DFT results

Y2NbPd9 [P4/mmm]; r2SCAN; imaginary dielectric function ε2 (interband only) at 3 eV 26; imaginary dielectric function ε2 (interband only) at 5 eV 8.8
Sc₆PdGe₂ [P6̄2m, hexagonal]; r2SCAN; volume-specific absorption cross-section σ_abs/V of a small sphere in H₂O (400–700 nm) 17 μm²/μm³; volume-specific absorption cross-section σ_abs/V of a small sphere in H₂O (700–1350 nm) 6.8 μm²/μm³
calciborite (CaB₂O₄); r2SCAN shifted to the HSE06 gap; absorption threshold for vertical transitions at α = 1 μm⁻¹ 8.20 eV; theoretical E_onset − Eg 0.29 eV; absorption threshold for vertical transitions at α = 10 μm⁻¹ 8.94 eV; direct contribution to the absorption coefficient at 589 nm 0.00 per μm; limiting efficiency of a 0.5-micrometre-thick solar cell based on the direct absorption spectrum 0.0 %
Mn₃B₄(001) surface [Immm, orthorhombic], terminated by Mn over B; r2SCAN; E_surf 2.35 J/m²
ordered Mg₀.₇₅Zn₀.₂₅Se [I4̄2m, tetragonal], temperature: 300, grain: 20; r2SCAN; κL along the highest-κ direction at 300 K (r2SCAN, BTE) 15.06 W/m-K; isotope-pure κph at T = 300 K, averaged over directions (BTE, r2SCAN) 15.76 W/m-K; proportion of heat-carrying phonon scattering due to four-phonon interactions in an r2SCAN BTE calculation at 300 K 14.0 %; r2SCAN BTE mean free path Λ50 at 50% thermal conductivity accumulation at 300 K 140.2 nm; lattice thermal conductivity κa at 300 K from r2SCAN BTE calculations 15.06 W/m-K; κL along b at 300 K (r2SCAN, phonon BTE) 15.06 W/m-K
ordered Hf₀.₅Zr₁.₅CN [Pmmm, orthorhombic], same cell size and shape as HfTi₃C₂N₂; r2SCAN; DOS near EF (about ±0.2 eV) 0.208 states/eV per atom
YTi3Mo2Fe12 [P-62m]; r2SCAN; maximum local moment m_max 2.66 μB; magnetization 1.20 T; magnitude of the spin polarisation P at the Fermi energy 18 %
PtScF₇ [P2₁/c, monoclinic]; r2SCAN; energy above the convex hull 0.0 meV atom⁻¹; atomization energy per atom 4.48 eV/atom; theoretical density 5.54 g/cm^3; heat of formation with spin-orbit effects included -2.732 eV/atom
HgCN₂ [P2₁/c, monoclinic], +2.4% axial strain in the [001] direction; r2SCAN+rVV10; lowest zone-center optical phonon frequency (negative if imaginary) 31.73 cm⁻¹
Sr₂InGe [P2₁/m, monoclinic]; r2SCAN; net spin moment 0.00 μ_B/atom
Cs₂BeBr₄ [P2₁/m, monoclinic]; r2SCAN+rVV10 shifted to the HSE06 gap; absorption threshold for vertical transitions at α = 1 μm⁻¹ 6.11 eV; theoretical E_onset − Eg 0.41 eV; absorption threshold for vertical transitions at α = 10 μm⁻¹ 6.76 eV; direct contribution to the absorption coefficient at 589 nm 0.00 per μm; limiting efficiency of a 0.5-micrometre-thick solar cell based on the direct absorption spectrum 0.0 %
Co₂P(111) surface [Fm3̄m, cubic]; RPBE; ΔE_H (RPBE) 0.24 eV; adsorption energy of OH calculated with the RPBE functional 0.28 eV; RPBE adsorption energy of H relative to that of OH -0.04 eV